{"compound": "tetragonal Ti₂CuIn", "space_group": "I4/mmm", "method": "DFT (r2SCAN)", "volume of the conventional unit cell (Z = 4) [Å³]": 266.2}
{"compound": "tetragonal Sc₄PS₃", "space_group": "I4/mmm", "method": "DFT (r2SCAN)", "volume of the unit cell (Z = 2) [Å³]": 287.5}
{"compound": "cubic MgAuAl", "space_group": "F4̄3m", "method": "DFT (r2SCAN)", "volume of the conventional unit cell [Å³]": 237.1, "number of formula units Z": 4, "volume per atom [Å³]": 19.76}
{"compound": "Ge2C", "space_group": "Imm2", "method": "GFN1-xTB (tight binding)", "unit cell volume (Z = 4) [Å³]": 192.6}
{"compound": "c-boron nitride", "method": "DFT (LDA)", "unit-cell volume (Z = 4) [Å³]": 46.06}
{"compound": "cubic Na₃LiCl₄", "space_group": "P4̄3m", "method": "PET-OMat-S (machine-learned potential)", "unit cell volume [Å³]": 222.5, "number of formula units Z": 1}
{"compound": "Li4Mn2O5", "space_group": "Fddd", "method": "PBE+U", "cell volume V [Å³]": 884.4, "number of atoms in the cell": 88}
{"compound": "tetragonal BaSrPb₂O₆", "space_group": "P4/mmm", "method": "MACE-MPA-0 (machine-learned potential)", "volume of the unit cell [Å³]": 160.9, "number of formula units Z": 1}
{"compound": "DyFeSi", "space_group": "P4/nmm", "method": "DFT-PBEsol", "unit cell volume (Z = 2) [Å³]": 102.0, "volume per atom [Å³]": 17.00}
{"compound": "wurtzite magnesium telluride", "method": "rSCAN", "unit cell volume (4 atoms) [Å³]": 135.1}
{"compound": "orthorhombic PdPt₂CdIn₂", "space_group": "Cmmm", "method": "r2SCAN+rVV10", "volume of the unit cell (Z = 2) [Å³]": 241.3, "volume per atom [Å³]": 20.11}
{"compound": "monoclinic GeMoO₄", "space_group": "Cc", "method": "DFT (r2SCAN)", "cell volume [Å³]": 489.1, "number of formula units Z": 8}
{"compound": "rhombohedral La₂AsSb", "space_group": "R3̄m", "method": "hybrid DFT (HSE06)", "volume of the unit cell (hexagonal axes, 12 atoms) [Å³]": 385.2}
{"compound": "inverse perovskite Ti₃InC", "method": "PET-OMAD-S (machine-learned potential)", "unit cell volume [Å³]": 74.04, "number of atoms in the cell": 5, "volume per atom [Å³]": 14.81}
{"compound": "trigonal K₃NaTeSeO₆", "space_group": "P3", "method": "WC", "volume of the conventional unit cell (Z = 1) [Å³]": 212.5}
{"compound": "Mg3WN3", "space_group": "Cmcm", "method": "DFT (LDA)", "volume of the conventional unit cell (28 atoms) [Å³]": 311.1}
{"compound": "rhombohedral LuCo₃", "space_group": "R3̄m", "method": "DFT (LDA)", "conventional cell volume (hexagonal axes) [Å³]": 453.6, "number of formula units Z": 9}
{"compound": "monoclinic In₃Ga₄P₂As₅", "space_group": "Cm", "method": "hybrid DFT (HSE06)", "cell volume [Å³]": 684.3, "number of formula units Z": 2, "volume per atom [Å³]": 24.44}
{"compound": "La4RhIrTe2", "space_group": "P2/m", "method": "r2SCAN+rVV10", "unit cell volume (8 atoms) [Å³]": 238.9, "volume per atom [Å³]": 29.86}
{"compound": "monoclinic NdScCl₃", "space_group": "C2/m", "method": "r2SCAN+rVV10", "unit-cell volume [Å³]": 511.2, "number of formula units Z": 4}
{"compound": "orthorhombic WMo₃S₈", "space_group": "Imm2", "method": "PBE+D3(BJ)", "volume of the conventional unit cell [Å³]": 415.3, "number of atoms in the cell": 24, "volume per atom [Å³]": 17.30}
{"compound": "monoclinic CdZn₃O₄", "space_group": "Pm", "method": "DFT-PBEsol", "volume of the conventional unit cell [Å³]": 102.8, "number of formula units Z": 1}
{"compound": "triclinic C₈H₇ClO₂Ru", "space_group": "P1̄", "method": "r2SCAN+D3(BJ)", "volume of the conventional unit cell [Å³]": 438.3, "number of atoms in the cell": 38, "volume per atom [Å³]": 11.53}
{"compound": "orthorhombic Cd₉Te₇Se₂", "space_group": "F222", "method": "r2SCAN+rVV10", "unit-cell volume [Å³]": 2387, "number of atoms in the cell": 72}
{"compound": "monoclinic YSc₂In₂N₅", "space_group": "C2/m", "method": "DFT (r2SCAN)", "unit cell volume (40 atoms) [Å³]": 503.7}
{"compound": "orthorhombic HfTiGe₂", "space_group": "Amm2", "method": "DFT-PBEsol", "unit cell volume [Å³]": 135.7, "number of formula units Z": 2}
{"compound": "monoclinic Ga₁₀P₈SbAs", "space_group": "Pm", "method": "PET-MAD-S 1.6+D3(BJ) (machine-learned potential)", "cell volume [Å³]": 418.5, "number of formula units Z": 1, "volume per atom [Å³]": 20.92}
{"compound": "α-sodium metavanadate", "method": "r2SCANh", "unit cell volume [Å³]": 550.8, "number of formula units Z": 8}
{"compound": "monoclinic W₂Nb₂C₃", "space_group": "C2/m", "method": "PET-MAD-S 1.6 (machine-learned potential)", "unit cell volume [Å³]": 165.5, "number of atoms in the cell": 14}
{"compound": "LaLuAl2O6", "space_group": "P-3m1", "method": "DFT (r2SCAN)", "conventional cell volume [Å³]": 123.8, "number of atoms in the cell": 10}
{"compound": "triclinic TlSb₂Cl₇", "space_group": "P1̄", "method": "r2SCAN+rVV10", "volume of the conventional unit cell (Z = 2) [Å³]": 579.8, "volume per atom [Å³]": 28.99}
{"compound": "Rb3AsSe4", "space_group": "I-43m", "method": "DFT-PBEsol", "unit cell volume (16 atoms) [Å³]": 545.9, "volume per atom [Å³]": 34.12}